Ca2CrO4 in I4/mmm, +1.5% shear strain between [110] and [001]
functional: PBEsol+DMFT
Sommerfeld coefficient: 36.988 mJ/(mol K²)